First-principles data

| Crystal | Space group | Functional | Result |
|---|---|---|---|
| MgLa2CoAg | #123 | DFT (PBEsol) | volume of the unit cell (5 atoms) 128.1 Å³ |
| BaSr7Ga4Nb4O24 | #215 | PBE0 | volume of the unit cell 492.8 Å³; number of formula units Z 1 |
| La2YScO6 | #156 | DFT (PBEsol) | volume of the unit cell (10 atoms) 140.8 Å³ |
| Pd4In3 | R-3 | PET-OMAD-S (machine-learned potential) | volume of the unit cell (hexagonal axes, 42 atoms) 705.3 Å³ |
| HgGa2GeAs4 | #121 | hybrid DFT (HSE06) | volume of the unit cell 385.3 Å³; number of atoms in the cell 16 |
| YFe8Al4 | #139 | DFT (PBE) | volume of the unit cell 355.9 Å³; number of atoms in the cell 26; volume per atom 13.69 Å³ |
| orthorhombic CaTiO3 | Pnma | hybrid DFT (HSE06) | volume of the unit cell 222.2 Å³; number of atoms in the cell 20 |
| Mg5Se4Te | #139 | DFT (r2SCAN) | volume of the unit cell 433.1 Å³; number of formula units Z 2 |
| Pb3ZnTe4 | #166 | DFT (r2SCAN) | volume of the unit cell (hexagonal axes, Z = 3) 763.3 Å³; volume per atom 31.81 Å³ |
| Pt2Te | #194 | DFT (PBEsol) | volume of the unit cell (6 atoms) 115.1 Å³ |
| K2Mn2Br7 | #2 | r2SCAN+U+rVV10 | volume of the unit cell (11 atoms) 358.3 Å³ |
| InGa2PAs2 | P3m1 | DFT (PBEsol) | volume of the unit cell (Z = 1) 141.4 Å³ |
| Al | Cmcm | DFT (r2SCAN) | volume of the unit cell 68.73 Å³; number of atoms in the cell 4 |
| NaLiSr2Br6 | R3 | r2SCAN+rVV10 | volume of the unit cell (hexagonal axes) 930.9 Å³; number of atoms in the cell 30; volume per atom 31.03 Å³ |
| In2Al2PSbAs2 | #6 | DFT (r2SCAN) | volume of the unit cell 210.8 Å³; number of atoms in the cell 8 |
| Ti3N2 | #167 | r2SCAN+D3(BJ) | volume of the unit cell (hexagonal axes) 329.1 Å³; number of formula units Z 6 |
| TiSiC2 | #186 | DFT (r2SCAN) | volume of the unit cell (Z = 2) 93.56 Å³ |
| Mn2Au2Te | #129 | r2SCAN+rVV10 | volume of the unit cell 1732 Å³; number of atoms in the cell 80 |
| luzonite-type In3GaAs4 | #215 | PET-MAD-S 1.6 (machine-learned potential) | volume of the unit cell 215.6 Å³; number of formula units Z 1 |
| Lu3HfN4 | #65 | DFT (r2SCAN) | volume of the unit cell (16 atoms) 204.1 Å³ |
| La2MgGeO6 | R-3 | DFT (r2SCAN) | volume of the unit cell (hexagonal axes) 351.9 Å³; number of formula units Z 3; volume per atom 11.73 Å³ |
| Ru5Pt4 | #139 | SevenNet-l3i5 (machine-learned potential) | volume of the unit cell 263.3 Å³; number of atoms in the cell 18 |
| AgAuCdGeTe4 | #82 | DFT (r2SCAN) | volume of the unit cell 511.5 Å³; number of atoms in the cell 16 |
| BaAgAu2Ga | #119 | HSE12 | volume of the unit cell (10 atoms) 242.6 Å³ |